TaNbSn [I4mm]; r²SCAN; Ta 5d partial density of states at the Fermi level per eV per Ta atom 0.48; Nb 4d partial density of states at the Fermi level per eV per Nb atom 0.54; Sn 5s partial density of states at the Fermi level per eV per Sn atom 0.013; Sn 5p partial density of states at the Fermi level per eV per Sn atom 0.063
monoclinic Al$_4$Mn [Cm, #8]; r²SCAN (remark: metallic, and in good metals electrons carry most of the heat); K/G 1.37; longitudinal speed of sound 7.04 km s⁻¹; S-wave velocity V$_S$ 4.28 km s⁻¹; average elastic wave velocity v$_m$ 4.73 km s⁻¹; Debye temperature 575 K; lower limit of lattice thermal conductivity 1.4 W/m·K
rhombohedral MnIn$_3$Cd$_2$S$_8$ [R-3m, #166]; MGGAC; reflectance at 589 nm 15.02 %; index of refraction at 589 nm 2.246; optical constant k at λ = 589 nm 0.189; index of refraction at 193 nm 2.405; optical constant k at λ = 193 nm 1.362
orthorhombic Sn$_5$Yb$_3$ (001) [Cmcm, #63]; r²SCAN; specific surface energy 0.7 J m-2
tetragonal TaLiH$_4$ [P4/mmm, #123]; r²SCAN; bare plasma frequency ω$_{pl}$ 3.15 eV; Fermi-surface rms average of v$_F$ 7.27 ×10⁵ m/s; ρλ 39.6 ×10⁻¹⁶ Ω m²; minimum unscreened plasma frequency 1.20 eV; maximum plasma energy ħω_p 3.76 eV; figure of merit ρλ along the optimal transport axis 28.4 ×10⁻¹⁶ Ω m²
trigonal Pt$_2$PdBa$_6$ [P-31m, #162]; r²SCAN+rVV10; ρλ along the worst axis 42.0 ×10⁻¹⁶ Ω m²
tetragonal Sn$_3$Sc$_4$Y$_2$O$_2$ [I4/mmm, #139]; GGA-PBEsol (remark: doubtful: it relaxed to a cell whose proportions differ from the given one's by over 8%); mean density of states in a window of roughly ±0.4 eV centred on E$_F$ 0.519 states/eV per atom
monoclinic strontium selenite (SrSeO$_3$) [P2$_1$/m, #11], Y on the Sr site ($\mathrm{Y_{Sr}}$), in the growth regime where the defect forms most readily; r²SCAN with HSE06 band edges; midgap formation energy 0.84 eV
triclinic ZnAu$_3$Pd$_2$ [P-1, #2]; r²SCAN; Pd 4d partial density of states at the Fermi level per eV per Pd atom 0.33; Au 5d partial density of states at the Fermi level per eV per Au atom 0.097; Zn 3d partial density of states at the Fermi level per eV per Zn atom 0.006
rhombohedral TaInMg$_2$O$_6$ [R3, #146]; HSE; maximum directional lattice thermal conductivity κ$_{lat}$ at T = 300 K (BTE with HSE06 force constants) 8.36 W/m·K
Zn$_2$MoO$_4$(Se$_{0.2}$Te$_{0.8}$O$_3$) [P2$_1$, #4], random substitutional alloy; HSE; calculated bandgap 4.9 eV
orthorhombic AlNiAuMn [Pmmm, #47]; PET-OMat-S (machine-learned potential) (remark: not the ground state); V/N 14 Å³ per atom